Computed values

Hg₂Cd₄SeTe₅ [#156] | SOGGA | unit cell volume (12 atoms): 395.8 Å³
CsSi [#218] | DFT (r2SCAN) | cell volume V (Z = 32): 2527 Å³ | volume per atom: 39.49 Å³
SnSi₃Ge₄ [#8] | GFN1-xTB (tight binding) | unit cell volume: 387.6 Å³ | number of formula units Z: 2
cubic spinel CdCr₂O₄ | r²SCAN+rVV10 | unit cell volume: 632.8 Å³ | number of formula units Z: 8 | volume per atom: 11.30 Å³